## Ti₂Ge₃Si (Pmma), point defect Bᵢ
r2SCAN results
binding energy of one added B atom: -2.06 eV
volume that one added B atom takes up: 12.8 Å³
change of the cell's net moment with one B atom added: 0.00 μB